Simulation summary

Within r²SCAN, of the electrons alone, at long wavelengths, CaB2O4 (No. 60) is found to have a birefringence of 0.128 and a refractive index of 1.651.